DFT results

Sr3TiO5 (I4/mcm, tetragonal), gap: own, wavelength: 589, thickness: 500; r²SCAN with independent particles and r²SCAN's gap, at 589 nm; refractive index at 589 nm (for photon energies below the direct gap) 2.03; birefringence Δn at 589 nm for a photon energy below the direct gap 0.052